KAs(001) (P2$_1$2$_1$2$_1$) on CuGaS$_2$(110) (I-42d)
functional: r2SCAN+rVV10
W$_{sep}$: 0.326 J/m²
minimum atom–atom distance between film and substrate: 3.03 Å
dipole-induced potential shift at the interface: -2.18 eV

PaOBr$_3$(001) (C2/m) on InP(110) (F-43m)
functional: r2SCAN+rVV10
W$_{sep}$: 0.156 J/m²
minimum atom–atom distance between film and substrate: 3.05 Å
dipole-induced potential shift at the interface: 0.265 eV

Pmn21 WTe2(001) on Amm2 BaTiO3(010)
functional: r2SCAN+rVV10
remark: this method failed a lab check: work of separation
W$_{sep}$: 0.32 J/m²

Pnma Pt3Ge2(100) on Pm-3m LuPd(110)
functional: r2SCAN+rVV10
W$_{sep}$: 3.80 J/m²
minimum atom–atom distance between film and substrate: 2.68 Å
work function difference (film minus the substrate): 1.63 eV

P63mc ZnO(10-10) on Fm-3m NaF(100)
functional: r2SCAN+rVV10
W$_{sep}$: 0.60 J/m²
minimum atom–atom distance between film and substrate: 2.12 Å
dipole-induced potential shift at the interface: 1.74 eV

F-43m ZnTe(110) on P-4m2 InGaAs2(100) [zincblende (110)]
functional: r2SCAN+rVV10
W$_{sep}$: 1.18 J/m²
d$_{min}$ across the interface: 2.40 Å
dipole-induced energy shift at the interface: -0.11 eV

HoTe(100) (Fm-3m) on TiAlN$_2$(001) (P4/mmm) [rock salt (100)]
functional: r2SCAN+rVV10
W$_{sep}$: 1.12 J/m²
minimum atom–atom distance between film and substrate: 2.67 Å
work function difference (film minus the substrate): 1.58 eV

ErSb(100) (Fm-3m) on In(001) (I4/mmm)
functional: r2SCAN+rVV10
W$_{sep}$: 0.802 J/m²
minimum atom–atom distance between film and substrate: 2.98 Å
work function difference (film minus the substrate): 0.118 eV